Computed values

- Ga2InN3 (space group I-4m2): DFT-PBEsol unit cell volume 151.7 Å³, number of formula units Z 2
- In3SbS2 (space group Cc): r²SCAN+rVV10 unit cell volume (Z = 4) 674.9 Å³, volume per atom 28.12 Å³
- B2 cesium hydride: DFT (LDA) unit cell volume 48.09 Å³, number of formula units Z 1
- KCsS (space group P42/mmc): DFT-r2SCAN unit cell volume 242.7 Å³, number of formula units Z 2, volume per atom 40.45 Å³
- ordered PbHf0.5Ti0.5O3 (space group Pmm2): DFT-PBEsol unit cell volume (10 atoms) 134.1 Å³, volume per atom 13.41 Å³
- Ga2NP (space group R3m): PET-MAD-S 1.6 (machine-learned potential) unit cell volume (hexagonal axes, Z = 3) 187.3 Å³, volume per atom 15.61 Å³
- Sn3InAu4 (space group Pmm2): PET-MAD-S 1.6 (machine-learned potential) unit cell volume (8 atoms) 182.0 Å³
- AuNa3O (space group Pm-3m): DFT (LDA) unit cell volume 88.05 Å³, number of formula units Z 1, volume per atom 17.61 Å³
- ZrSiC2 (space group P-4m2): HISS unit cell volume (4 atoms) 52.41 Å³, volume per atom 13.10 Å³
- Zn2HgMg2Se5 (space group I-4m2): r²SCAN+rVV10 unit cell volume 501.6 Å³, number of formula units Z 2, volume per atom 25.08 Å³
- Sn2Bi2Te3 (space group R-3m): r²SCAN+rVV10 unit cell volume (hexagonal axes) 683.3 Å³, number of atoms in the cell 21, volume per atom 32.54 Å³
- scandium(III) telluride (Sc2Te3) (space group R-3): WC unit cell volume (hexagonal axes) 872.2 Å³, number of atoms in the cell 30
- CuBa2TeO6 (space group C2/m): HSEsol unit cell volume 549.2 Å³, number of formula units Z 4
- bcc SF6 (space group Im-3m): r²SCAN+rVV10 unit cell volume 185.8 Å³, number of formula units Z 2
- SrBa2Li6Te6 (space group R-3): r²SCAN+rVV10 unit cell volume (hexagonal axes) 1358 Å³, number of formula units Z 3
- ordered Cd0.6Hg0.4S0.8Te0.2 (space group Imm2): DFT-r2SCAN unit cell volume 547.8 Å³, number of atoms in the cell 20
- Mn3AlAs3 (space group C2221): r²SCAN+rVV10 unit cell volume (140 atoms) 2909 Å³
- Ga2Ni15Y2 (space group R-3m): DFT-r2SCAN unit cell volume (hexagonal axes, 57 atoms) 716.5 Å³
- MgCu2-type Pt2Nd: DFT-PBEsol unit cell volume (24 atoms) 456.0 Å³, volume per atom 19.00 Å³
- RuCoYP2 (space group F222): r²SCAN-L unit cell volume (Z = 4) 292.6 Å³, volume per atom 14.63 Å³
- Bi2K (space group Fd-3m): PET-OMat-S (machine-learned potential) unit cell volume 883.6 Å³, number of atoms in the cell 24
- MnNb (space group Pm-3m): DFT (LDA) unit cell volume (2 atoms) 27.03 Å³
- GeSi11C2 (space group R3m): PET-OMat-S (machine-learned potential) unit cell volume (hexagonal axes) 738.6 Å³, number of formula units Z 3
- SrTbCuTe3 (space group Cmcm): r²SCAN+rVV10 unit cell volume 706.3 Å³, number of formula units Z 4, volume per atom 29.43 Å³